Computed values

* YFe2Al2B (P4/mmm): r2SCAN+SOC μ_orb of Fe (spins ∥ [1 −1 0]) 0.047 μB